Computed values

With r²SCAN+rVV10 with HSE06 band edges, we obtain for F on S's site in Si2SeS3 (space group Cm) (site 2a at 0.12 0 0.91) a donor level (+1/0) above Ev of 1.33 eV, a donor level (+1/0) below Ec of 2.16 eV, an acceptor level (0/-1) above Ev of 2.37 eV and an acceptor level (0/-1) below Ec of 1.12 eV.
Calculations on MgGa2SnN4 (space group No. 31) with r²SCAN yield a volume of 12.6 Å³/atom.
Calculations on VFe3Pt12 (space group No. 123) with r²SCAN yield an abs(m_spin) on V (SOC) of 1.46 μ_B, an abs(m_spin) on Fe (SOC) of 3.59 μ_B and a net spin magnetic moment including spin–orbit interaction of 5.97 μB per formula unit.
With r²SCAN+rVV10, we obtain for the monoclinic Al2O3 (100)/tetragonal AlInAs2 (001) [zincblende (100)] interface an ideal work of separation (W_sep) of 0.515 J m⁻², a shortest nearest-neighbor distance across the interface of 2.36 angstrom and an interfacial dipole energy of -0.461 eV.
With r²SCAN+rVV10, we obtain for P-3m1 SrMg2Bi2(10-11) on Cmc21 Ag2GeS3(100) an ideal work of separation (W_sep) of 0.700 J m⁻², a shortest nearest-neighbor distance across the interface of 2.48 angstrom and an interfacial dipole energy of -1.03 eV.
With HSE06 + spin-orbit coupling, we obtain for p-type transport in ordered Sn0.5Ge0.5S (space group No. 26) a Seebeck coefficient at 300 K and a carrier concentration of 1e+18 cm⁻³ of 405 μV/K, a Seebeck coefficient at 300 K and a carrier concentration of 1e+19 cm⁻³ of 215 μV/K, a Seebeck coefficient at 300 K and a carrier concentration of 1e+20 cm⁻³ of 80 μV/K and a Seebeck coefficient at 300 K and a carrier concentration of 1e+21 cm⁻³ of 57 μV/K.
With r²SCAN, we obtain for Ni3ZnGa3 (space group No. 230) (remark: metallic, and in good metals electrons carry most of the heat) a K/G of 2.01, a P-wave velocity VP of 5.54 km/s, a transverse sound velocity of 3.03 km/s, a Debye velocity of 3.38 km/s, a characteristic Debye temperature Θ of 428 K and a κL,min of 1.2 W/(m·K).
Calculations on V2CoNiIr2Al2 (space group No. 115) with r²SCAN yield an Ir 5d orbital occupancy per atom of 8.0, a centre of gravity of the occupied Ir 5d states with respect to the Fermi energy of -4.12 eV, an Al 3p orbital occupancy per atom of 2.6 and a centre of gravity of the occupied Al 3p states with respect to the Fermi energy of -4.38 eV.
Calculations on TlBi2CrO6 (space group No. 146) with r²SCAN+U yield a formation energy of -1.44 eV atom⁻¹.
Calculations on C8H6Br4 (space group No. 2) (at 4 GPa) with r²SCAN+rVV10+SOC yield a computed minimum direct band gap of 3.270 eV.
With r²SCAN+rVV10, we obtain for TbBiI6 (space group No. 5) an in-plane electron effective mass of 1.7 m₀, a DOS effective mass md* of the conduction band of 2.3 m₀, a Nc at 300 K of 8.8e+19 per cm³, an energy separation between the two lowest conduction bands of 0.17 eV, a mh* of 1.6 m₀ and an in-plane hole effective mass of 1.6 m₀.
Calculations on Na2Mg3F8 (space group No. 12) with r²SCAN yield a bandgap (r2SCAN, SOC not included) of 7.62 eV.